DFT results

According to DFT-HSE06, the Si 2p3/2 XPS peak of Ca3SiO (Imma) has a binding energy EB (E_VBM = 0) of 98.08 eV.
According to DFT-r2SCAN, the Ge 3d XPS peak of pseudowollastonite-type SrGeO3 (reference: germanium, in space group 227) has a binding energy EB (E_VBM = 0) of 28.36 eV, a chemical shift of the core level of -1.00 eV, a ΔBE (initial-state contribution) of -2.39 eV and a core-hole screening contribution to the binding energy shift of 1.39 eV.
According to DFT-r2SCAN, the Bi 4f XPS peak of beta-Bi2O3 (reference: bismuth, in space group 166) has a binding energy EB (E_VBM = 0) of 156.97 eV, a chemical shift of the core level of -0.03 eV, a ΔBE (initial-state contribution) of -1.20 eV and a core-hole screening contribution to the binding energy shift of 1.18 eV.
At the DFT-r2SCAN level, the O 1s XPS peak of BaSr3Ti4O12 (I4mm) (reference: IrO2, in space group 136) shows a binding energy EB (E_VBM = 0) of 527.78 eV, a chemical shift of the core level of -2.22 eV, a ΔBE (initial-state contribution) of -3.36 eV and a core-hole screening contribution to the binding energy shift of 1.14 eV.
At the DFT-r2SCAN level, the O 1s XPS peak of Sn3O4 (P21/c) (reference: IrO2, in space group 136) shows a binding energy EB (E_VBM = 0) of 529.25 eV, a chemical shift of the core level of -0.75 eV, a ΔBE (initial-state contribution) of -2.00 eV and a core-hole screening contribution to the binding energy shift of 1.26 eV.
According to DFT-HSE06, the N 1s XPS peak of Hf2ZrN4 (Cmcm) has a binding energy EB (E_VBM = 0) of 394.43 eV.
At the DFT-r2SCAN level, the Pt 4f XPS peak of PtS (P42/mmc) (reference: platinum, in space group 225) shows a binding energy EB (E_VBM = 0) of 71.85 eV, a chemical shift of the core level of 0.78 eV, a ΔBE (initial-state contribution) of -0.42 eV and a core-hole screening contribution to the binding energy shift of 1.20 eV.
According to DFT-r2SCAN, the B 1s core level of SrGaO(BO3) (Pccn) (reference: ZrB2, in space group 191) has a binding energy EB (E_VBM = 0) of 188.91 eV, a chemical shift of the core level of 1.01 eV, a ΔBE (initial-state contribution) of -2.08 eV and a core-hole screening contribution to the binding energy shift of 3.09 eV.
According to DFT-HSE06, the O 1s XPS peak of ZrO2 (P42/nmc) has a binding energy EB (E_VBM = 0) of 526.21 eV.
According to DFT-r2SCAN, the Ba 3d XPS peak of rock-salt BaTe (Fm-3m) (reference: barium, in space group 229) has a binding energy EB (E_VBM = 0) of 779.56 eV, a chemical shift of the core level of -0.94 eV, a ΔBE (initial-state contribution) of -2.22 eV and a core-hole screening contribution to the binding energy shift of 1.28 eV.
According to DFT-HSE06, the Mg 2p3/2 core level of Mg2CdS3 (Fdd2) has a binding energy EB (E_VBM = 0) of 48.45 eV.
At the DFT-HSE06 level, the O 1s XPS peak of M-type LuTaO4 shows a binding energy EB (E_VBM = 0) of 526.57 eV.
According to DFT-r2SCAN, the W 4f XPS peak of WO3 (Pbcm) (reference: tungsten, in space group 229) has a binding energy EB (E_VBM = 0) of 33.30 eV, a chemical shift of the core level of 1.90 eV, a ΔBE (initial-state contribution) of 0.42 eV and a core-hole screening contribution to the binding energy shift of 1.48 eV.
At the DFT-r2SCAN level, the O 1s XPS peak of SrAl4O7 (C2/c) (reference: IrO2, in space group 136) shows a binding energy EB (E_VBM = 0) of 529.18 eV, a chemical shift of the core level of -0.82 eV, a ΔBE (initial-state contribution) of -3.66 eV and a core-hole screening contribution to the binding energy shift of 2.84 eV.
At the DFT-r2SCAN level, the Cs 3d core level of CsH2PO2 (Pnma) (reference: caesium, in space group 229) shows a binding energy EB (E_VBM = 0) of 722.78 eV, a chemical shift of the core level of -3.82 eV, a ΔBE (initial-state contribution) of -5.62 eV and a core-hole screening contribution to the binding energy shift of 1.80 eV.
At the DFT-HSE06 level, the O 1s XPS peak of KAs4O6Br (P6/mmm) shows a binding energy EB (E_VBM = 0) of 528.86 eV.
At the DFT-r2SCAN level, the Zn 2p XPS peak of orthorhombic ZnSiN2 (reference: zinc, in space group 194) shows a binding energy EB (E_VBM = 0) of 1020.06 eV, a chemical shift of the core level of -1.74 eV, a ΔBE (initial-state contribution) of -3.30 eV and a core-hole screening contribution to the binding energy shift of 1.56 eV.
At the DFT-HSE06 level, the Ge 3d5/2 core level of Ga2GeO5 (Pnnm) shows a binding energy EB (E_VBM = 0) of 28.54 eV.
According to DFT-r2SCAN, the Ge 3d XPS peak of GeSiO4 (P3121) (reference: germanium, in space group 227) has a binding energy EB (E_VBM = 0) of 28.78 eV, a chemical shift of the core level of -0.58 eV, a ΔBE (initial-state contribution) of -2.20 eV and a core-hole screening contribution to the binding energy shift of 1.62 eV.
According to DFT-HSE06, the K 2p3/2 XPS peak of KInP2S7 (C2) has a binding energy EB (E_VBM = 0) of 291.56 eV.
At the DFT-HSE06 level, the O 1s XPS peak of SrBi2O6 (P-31m) shows a binding energy EB (E_VBM = 0) of 526.02 eV.
At the DFT-r2SCAN level, the Hg 4f XPS peak of cinnabar (HgS) (reference: mercury, in space group 166) shows a binding energy EB (E_VBM = 0) of 99.62 eV, a chemical shift of the core level of -0.28 eV, a ΔBE (initial-state contribution) of -0.98 eV and a core-hole screening contribution to the binding energy shift of 0.70 eV.
At the DFT-HSE06 level, the O 1s XPS peak of SrGe4O9 (P321) shows a binding energy EB (E_VBM = 0) of 527.08 eV.
According to DFT-r2SCAN, the In 3d XPS peak of defect chalcopyrite CdIn2Te4 (I-4) (reference: indium, in space group 139) has a binding energy EB (E_VBM = 0) of 444.16 eV, a chemical shift of the core level of 0.26 eV, a ΔBE (initial-state contribution) of -0.35 eV and a core-hole screening contribution to the binding energy shift of 0.62 eV.
At the DFT-r2SCAN level, the Mg 2p XPS peak of huanzalaite (MgWO4) (reference: magnesium, in space group 194) shows a binding energy EB (E_VBM = 0) of 47.83 eV, a chemical shift of the core level of -1.67 eV, a ΔBE (initial-state contribution) of -3.84 eV and a core-hole screening contribution to the binding energy shift of 2.17 eV.
At the DFT-HSE06 level, the N 1s XPS peak of Ba2TaN3 (C2/c) shows a binding energy EB (E_VBM = 0) of 393.77 eV.
At the DFT-HSE06 level, the Sc 2p3/2 XPS peak of ScAl3N4 (Cm) shows a binding energy EB (E_VBM = 0) of 396.51 eV.
According to DFT-HSE06, the Te 3d5/2 core level of zinc-blende CdTe (F-43m) has a binding energy EB (E_VBM = 0) of 568.84 eV.
According to r2SCAN+U, the O 1s XPS peak of BaNi4O8 (R-3m) has a binding energy EB (E_VBM = 0) of 528.90 eV.
According to DFT-HSE06, the Ti 2p3/2 XPS peak of BaTi2O5 (Pnma) has a binding energy EB (E_VBM = 0) of 454.83 eV.
At the DFT-HSE06 level, the Ga 2p3/2 XPS peak of Ca2Ga2O5 (Ima2) shows a binding energy EB (E_VBM = 0) of 1112.37 eV.
According to DFT-HSE06, the O 1s XPS peak of LiNbO3-type ZnGeO3 (R3c) has a binding energy EB (E_VBM = 0) of 527.19 eV.